monoclinic BS2 in P2_1/c, #14, Se dopant on a S site (Se_S), Wyckoff 4e, x = 0.39, y = 0.74, z = 0.78; r²SCAN+rVV10 with HSE06 band edges; acceptor ionization energy (-/0): 3.14 eV; acceptor level (-/0) below E_c: 0.13 eV
tetragonal CdCs3Cl5 in I4/mcm, #140, (100)-oriented surface, CsCl2-terminated, with CsCdCl beneath; r²SCAN+rVV10; occupied surface-state level above the bulk VBM: 0.10 eV; directionally averaged tensile surface stress: 0.2 N/m